Calculated properties

According to r2SCAN+rVV10, Ag2 Be1 S2 Se2 Si1 [Pc, No. 7] has a volume of 20.4 Å³/atom.
At the rev-vdW-DF2 level, gamma-Ni2SiO4 shows a calculated least direct gap of 1.20 eV.
According to r2SCAN+rVV10 with HSE06 band edges, I4/mmm Ca4Sb2O(001) on I41/amd ZrSiO4(110) has a valence offset (film less substrate) of 5.46 eV and a conduction offset (film less substrate) of 0.33 eV.
At the r²SCAN level, As1 F2 K5 O4 [Amm2, No. 38] shows a distance to the next valence band of 0.00 eV.
At the r2SCAN+rVV10 level, Cs5 Sb8 [P2_1/c, No. 14] shows an electrons per atom (filled shells, Cs 5p) of 6.0, a band centre from the valence band top (filled shells, Cs 5p) of -9.56 eV, an electrons per atom (filled shells, Sb 5s) of 1.7, a band centre from the valence band top (filled shells, Sb 5s) of -8.96 eV, an electrons per atom (filled shells, Sb 5p) of 3.6 and a band centre from the valence band top (filled shells, Sb 5p) of -2.24 eV.
At the r²SCAN level, the B–Ru antisite pair in B4 La1 Ru4 [P4_2/n, No. 86] (charge: 0) (remark: ends as another defect, in which an exchanged atom lies far from the site that it was given) shows an energy to exchange two nearby atoms of 2.92 eV.
According to HSE, a complex of a carbon atom occupying an aluminum lattice site and a titanium atom occupying an aluminum lattice site in α-Al2O3 (remark: C_Al–Ti_Al(-4) has rearranged away from the named sites; the host may rearrange around C_Al–Ti_Al(-4)) has a net spin moment (charge -4) of 0 μB.
At the DFT-LDA level, Fe2Pt2NiAuCu2 [P-4m2] (1 + 1 superlattice) shows a volume of 12.7 Å³/atom.
At the r2SCAN+U level, In2 Mn1 O6 Pa1 [R3, No. 146] shows a states at the Fermi level per eV per atom of its element (Mn 3d) of 0.003, a states at the Fermi level per eV per atom of its element (In 5s) of 0.044, a states at the Fermi level per eV per atom of its element (In 5p) of 0.017, a states at the Fermi level per eV per atom of its element (Pa 6d) of 0.069, a states at the Fermi level per eV per atom of its element (Pa 5f) of 3.32 and a states at the Fermi level per eV per atom of its element (O 2p) of 0.015.
At the HSE level, a selenium atom occupying an arsenic lattice site in As2 Mg1 [I4_122, No. 98] shows a transition level above valence band (+1/0) of 1.36 eV, a transition level below conduction band (+1/0) of 0.13 eV, a transition level above valence band (0/-1) of 1.45 eV and a transition level below conduction band (0/-1) of 0.04 eV.
According to r²SCAN, Pt3 Sc2 Sr1 [P4/mmm, No. 123] has a states at the Fermi level of 0.53 per eV per atom.
At the r²SCAN level, the (221) surface of ZnF2 [Pbcn] shows a surface energy of 0.66 J/m2.